Within r²SCAN, LaMg2SnSi [I4mm] is found to have an energy above hull of 56 meV/atom, a cohesive energy of 3.56 eV/atom, a states at Fermi level of 0.49 per eV per atom, an unenhanced Sommerfeld coefficient of 5.70 mJ/(mol K²), a density of 4.60 g/cm³ and a formation energy with spin-orbit coupling of -0.503 eV/atom.

the (110) intermetallic YPdNiIn surface [F-43m, no. 216] (9.3-Å-thick slab) was studied in PBEsol+DMFT, where its electronic heat capacity coefficient γ equals 7.628 mJ/(mol K²).

Within PBEsol+DMFT, intermetallic MgSc3Ru2 [P4/mmm, no. 123] is found to have an electronic heat capacity coefficient γ of 10.314 mJ/(mol K²).

a-Ge5Te64Se31 (at.%) was studied in r2SCAN+rVV10 (remark: a learned potential made the glass), where its vibrational entropy at 300 K equals 5.88 k_B per atom and its zero-point energy equals 19.2 meV/atom.

Within r2SCAN+rVV10, AuIn5Te8 (gold indium telluride) [C2, no. 5] is found to have an isochoric heat capacity (50 K) of 186 J/(mol K), an isochoric heat capacity (100 K) of 283 J/(mol K), an isochoric heat capacity (200 K) of 330 J/(mol K), an isochoric heat capacity (298 K) of 340 J/(mol K), an isochoric heat capacity (600 K) of 347 J/(mol K) and an isochoric heat capacity (1000 K) of 349 J/(mol K).

Within PBEsol+DMFT, Pd2BiTe [P-6m2] is found to have an electronic heat capacity coefficient γ of 4.156 mJ/(mol K²).

SrCuScS3 (strontium copper scandium sulfide) [Cmcm, no. 63] was studied in r²SCAN, where its vibrational entropy (50 K) equals 16.8 J/(mol K), its vibrational entropy (100 K) equals 57.0 J/(mol K), its vibrational entropy (200 K) equals 131.4 J/(mol K), its vibrational entropy (298 K) equals 184.2 J/(mol K), its vibrational entropy (600 K) equals 284.4 J/(mol K) and its vibrational entropy (1000 K) equals 359.4 J/(mol K).

Ho3Au3Sb4 (holmium gold antimonide) [I-43d, no. 220] was studied in r²SCAN, where its isochoric heat capacity (50 K) equals 132 J/(mol K), its isochoric heat capacity (100 K) equals 206 J/(mol K), its isochoric heat capacity (200 K) equals 237 J/(mol K), its isochoric heat capacity (298 K) equals 244 J/(mol K), its isochoric heat capacity (600 K) equals 248 J/(mol K) and its isochoric heat capacity (1000 K) equals 249 J/(mol K).